According to HSE06, SrBiO3 [R-3] has a unit cell volume (hexagonal axes, 30 atoms) of 467.0 Å³. According to PW91, Cu1 O1 Rb1 [#139] has a unit cell volume (24 atoms) of 545.8 Å³. At the PET-OMat-S (machine-learned potential) level, Mn6InGaC2 [Fm-3m] shows a volume of the conventional unit cell (40 atoms) of 461.8 Å³. According to optPBE-vdW, Ga1 In1 Sn2 [#123] has a volume of the conventional unit cell of 106.2 Å³ and a number of formula units Z of 1. At the EAM (force field) level, Au1 Pd2 [#71] shows a unit-cell volume (Z = 2) of 92.75 Å³. According to r2SCAN, Cl6 Cs2 Ge1 [#225] has a cell volume of 1100 Å³ and a number of formula units Z of 4. At the HSE06 level, Ga3 In1 Sc4 Sr4 [#107] shows a cell volume V of 718.4 Å³ and a number of atoms in the cell of 24. According to PET-OMat-S (machine-learned potential), HfTa3Nb4 [I4/mmm] has a volume of the conventional unit cell (Z = 4) of 598.1 Å³. According to PBEsol, Ga1 Hf3 Rh6 Zn2 [#71] has a cell volume V (Z = 2) of 358.6 Å³. According to r2SCAN+SOC, Nb3Se4 [P63/m] has a cell volume (Z = 2) of 308.3 Å³. According to r2SCAN, AlPO4-31 has a unit cell volume (hexagonal axes) of 1893 Å³, a number of atoms in the cell of 108 and a volume per atom of 17.53 Å³. At the MACE-MPA-0 (machine-learned potential) level, Nb3ON2 [P4/mmm] shows a conventional cell volume of 78.12 Å³, a number of atoms in the cell of 6 and a volume per atom of 13.02 Å³. At the PBE level, Ca1 Y1 [#221] shows a unit cell volume of 71.54 Å³, a number of formula units Z of 1 and a volume per atom of 35.77 Å³. At the r2SCAN+rVV10 level, rocksalt ScP shows a unit cell volume (8 atoms) of 149.6 Å³ and a volume per atom of 18.70 Å³. According to PBEsol, Al2 Cu1 [#164] has a unit cell volume of 43.02 Å³ and a number of formula units Z of 1. According to PBEsol, K1 Mg1 P1 [#129] has a unit cell volume (6 atoms) of 146.7 Å³ and a volume per atom of 24.44 Å³. According to PBE, In2CO [P4/mmm] has a volume of the conventional unit cell of 55.05 Å³ and a number of atoms in the cell of 4. At the LDA+U level, Mg1 O3 Sn2 [#156] shows a unit cell volume of 92.46 Å³ and a number of formula units Z of 1. At the r2SCAN level, As2 Ga1 In1 [#43] shows a unit-cell volume (32 atoms) of 815.6 Å³. At the r2SCAN-L level, Ag3 Br1 Cl3 Na1 [#123] shows a unit cell volume (Z = 1) of 178.6 Å³. According to rVV10, B2 In1 N2 Sb1 [#8] has a unit cell volume of 250.2 Å³, a number of formula units Z of 2 and a volume per atom of 20.85 Å³. At the r2SCAN level, Mo3 V2 W3 [#71] shows a cell volume V of 242.2 Å³ and a number of formula units Z of 2. At the r2SCAN level, Li3 Pd2 Tl1 [#189] shows a unit cell volume (6 atoms) of 94.02 Å³. According to r2SCAN, Bi1 In2 O6 Sb1 [#31] has a cell volume of 272.2 Å³ and a number of formula units Z of 2.